{"formula": "Sr₂CoPO₆", "sg": "Fm-3m", "xc": "PBEsol", "lowest zone-centre optic mode frequency (negative when imaginary) [cm^-1]": 122.1}